We ran PBEsol on Hf2CuGa in Fm-3m (remark: doubtful) and found that its mean Fermi velocity is 3.024 10⁵ m/s.

We ran PBEsol on Al₂CuRu in R3m, rhombohedral (cell parameters taken from AgCuAl₂) (remark: doubtful) and found that its mean Fermi velocity is 4.518 10⁵ m/s.

When VW₃ in P4/mmm, tetragonal is calculated with LDA, the mean Fermi velocity is 7.347 10⁵ m/s, the shear modulus (Hill average) is 139.3 GPa, the Young's modulus (Hill average) is 363.5 GPa, the elastic constant C11 is 484.6 GPa, the elastic constant C12 is 235.7 GPa and the elastic constant C13 is 205.4 GPa.

When AuPTe in Cm (-1.2% uniaxial strain along [010]) is calculated with PBEsol (remark: doubtful), the mean Fermi velocity is 6.817 10⁵ m/s.